First-principles data

Crystal & Space group & Case & Method & Remark & Maximum PM-phase persistent d-shell moment [μB] & max. instantaneous d moment [μB] \\
\hline
CuMoO$_{4}$-III & P$\bar{1}$, #2 & (100) facet, t$_{film}$ = 13.9 Å & PBEsol+DMFT & not the ground state & 0.889 & 1.632 \\